Simulation summary

Within PET-OMAD-S (machine-learned potential), Sr3S2Te (P-3m1) is found to have a volume of 29.4 Å³/atom.